{"formula": "L21 TbCu2In", "xc": "DFT (r2SCAN)", "ΔE_hull [meV per atom]": 29, "density of states at the Fermi energy [per eV per atom]": 0.32, "unrenormalized Sommerfeld coefficient γ0 [mJ/(mol K²)]": 3.04, "D_calc [g/cm3]": 9.29}
{"formula": "CsRb2Cu2Cl6", "sg": "C2/m", "xc": "r²SCAN+U+rVV10", "ΔE_hull [meV per atom]": 72, "density of states at the Fermi energy [per eV per atom]": 0.51, "unrenormalized Sommerfeld coefficient γ0 [mJ/(mol K²)]": 13.2, "D_calc [g/cm3]": 3.05}